{"formula": "RuAg₂S₂F₄", "sg": "C2/m", "xc": "r²SCAN+rVV10", "unit-cell volume (Z = 2) [Å³]": 264.3}
{"formula": "U₃Si", "sg": "I4/mcm", "xc": "r2SCAN", "unit cell volume (Z = 4) [Å³]": 305.1}
{"formula": "GeVCSn", "sg": "Pmm2", "xc": "PBE", "unit cell volume [Å³]": 76.31, "number of atoms in the cell": 4}
{"formula": "PmTb₄N₅", "sg": "I4/m", "xc": "r2SCAN", "unit cell volume (Z = 2) [Å³]": 305.6}